{"compound": "monoclinic NpPu2F8", "space_group": "C2/m, #12", "method": "HSE06", "calculated band gap in one spin channel [eV]": 4.04}